Computed values

L12 trinickel aluminide / vdW-DF3-opt2 / volume of the unit cell: 44.40 Å³ / number of atoms in the cell: 4
Zr3TaN4 (#25) / r2SCAN / volume of the unit cell: 93.04 Å³ / number of atoms in the cell: 8
K4HClBr2 (P2/m) / PBEsol / cell volume: 246.4 Å³ / number of formula units Z: 1
Sr2CoTaO6 (#225) / r2SCAN / unit cell volume: 468.4 Å³ / number of atoms in the cell: 40
MgZnS2 (P3m1) / MACE-MPA-0 (machine-learned potential) / conventional cell volume: 86.79 Å³ / number of atoms in the cell: 4
Sc3Te2Se2 (C2/m) / r2SCAN+rVV10 / volume of the unit cell (Z = 2): 350.4 Å³
Ca5Y3Mn3Ti5O24 (P1) / r2SCAN / conventional cell volume: 447.6 Å³ / number of atoms in the cell: 40
Ca4PdAu3 (#25) / r2SCAN / cell volume: 198.2 Å³ / number of atoms in the cell: 8 / volume per atom: 24.77 Å³
RbNaI2 (#166) / r2SCAN+rVV10 / unit cell volume (hexagonal axes): 481.1 Å³ / number of formula units Z: 3 / volume per atom: 40.09 Å³
ScMgMn6Ge5 (#160) / r2SCAN / unit-cell volume (hexagonal axes, Z = 3): 592.4 Å³
Ti24Ge5N21 (#156) / r2SCAN / unit cell volume (Z = 1): 530.5 Å³
lithium hydroselenide (#40) / PBE / unit-cell volume (Z = 4): 224.8 Å³ / volume per atom: 18.73 Å³
AgB (#194) / r2SCAN / unit cell volume: 51.60 Å³ / number of atoms in the cell: 4
NiPd6Au (P4/mmm) / r2SCAN / unit cell volume (Z = 1): 118.5 Å³ / volume per atom: 14.81 Å³
Ca7In2Ga (#15) / r2SCAN / unit-cell volume (40 atoms): 1328 Å³
MgZn3O4 (#8) / rigid-ion Morse (force field) / unit cell volume: 187.7 Å³ / number of formula units Z: 2
LaTaO4 (Cmmm) / SevenNet-l3i5 (machine-learned potential) / cell volume: 181.0 Å³ / number of formula units Z: 2
C12H10I2CdN2O4 (#2) / rVV10 / conventional cell volume: 390.2 Å³ / number of formula units Z: 1
lead bromofluoride (#129) / r2SCAN+rVV10 / unit-cell volume: 131.4 Å³ / number of formula units Z: 2
CuCo2As2O8 (P1) / PBE+U / unit-cell volume: 164.7 Å³ / number of atoms in the cell: 13
Ti2VRh9 (#123) / r2SCAN / unit cell volume (Z = 1): 165.2 Å³
germanium(IV) selenide (#164) / r2SCAN / unit cell volume: 72.67 Å³ / number of formula units Z: 1
RbTcF6 (Fm-3m) / PBEsol / unit cell volume (Z = 4): 811.4 Å³
Pd4Pt2Au3Bi (P4mm) / r2SCAN+rVV10 / cell volume: 328.0 Å³ / number of formula units Z: 2